Computed values

When tetragonal ScZrPb [P4/nmm] is calculated with r2SCAN meta-GGA, the unit-cell volume is 146.2 Å³ and the number of formula units Z is 2. We ran rev-vdW-DF2 on TiSOCl6 [P-1] and found that its unit-cell volume is 436.2 Å³, its number of atoms in the cell is 18 and its volume per atom is 24.23 Å³. We ran HSE06 hybrid DFT on cubic Ra<sub>2</sub>ZnTeO<sub>6</sub> [Fm-3m] and found that its unit-cell volume is 565.2 Å³ and its number of atoms in the cell is 40. We ran r2SCAN meta-GGA on Ga5In3Sb8 [P3m1] and found that its unit-cell volume is 499.7 Å³, its number of atoms in the cell is 16 and its volume per atom is 31.23 Å³. When tetragonal CsRbSe [P4/nmm] is calculated with r2SCAN meta-GGA, the unit-cell volume (Z = 2) is 280.7 Å³ and the volume per atom is 46.79 Å³. We ran DFT (PBE) on spinel CdAl2O4 [Fd-3m] and found that its unit-cell volume is 609.0 Å³, its number of atoms in the cell is 56 and its volume per atom is 10.88 Å³. When monoclinic Cs<sub>3</sub>Nb<sub>2</sub>AsSe<sub>11</sub> [Cc] is calculated with rVV10, the unit-cell volume is 2162 Å³, the number of formula units Z is 4 and the volume per atom is 31.79 Å³. We ran WC on monoclinic PtAu<sub>5</sub> [C2/m] and found that its unit-cell volume (Z = 2) is 203.9 Å³ and its volume per atom is 16.99 Å³. We ran DFT (PBEsol) on L21 TaCo<sub>2</sub>Sn and found that its unit-cell volume is 224.5 Å³ and its number of atoms in the cell is 16. When monoclinic Ag<sub>2</sub>In<sub>2</sub>GeSe<sub>6</sub> [Cc] is calculated with r2SCAN+rVV10, the unit-cell volume is 1150 Å³ and the number of formula units Z is 4. When tetragonal TaNbWC<sub>3</sub> [I4mm] is calculated with PET-OMAD-S (machine-learned potential), the unit-cell volume (12 atoms) is 129.0 Å³. We ran r2SCAN+rVV10 on cubic K<sub>6</sub>HgCl<sub>8</sub> [Fm-3m] and found that its unit-cell volume (Z = 4) is 1889 Å³.